Simulation summary

Compound & Space group & Case & Functional & Average isomer shift relative to CaSnO$_3$ or SnO$_2$ [mm/s] \\
\hline
AgSn$_5$Te$_6$ & #12 & 119Sn nuclear gamma resonance (NGR) spectrum & r²SCAN+rVV10 & 3.30 \\
Ba2MgPd3Sn4 & P-4m2 & 119Sn Mössbauer spectrum & r2SCAN meta-GGA & 1.97 \\
Sn$_2$(SO$_4$)F$_2$·H$_2$O & #14 & 119Sn nuclear gamma resonance (NGR) spectrum & r²SCAN+rVV10 & 3.77 \\
Sn$_3$As$_2$Te$_6$ & #147 & 119Sn nuclear gamma resonance (NGR) spectrum & r²SCAN+rVV10 & 3.61 \\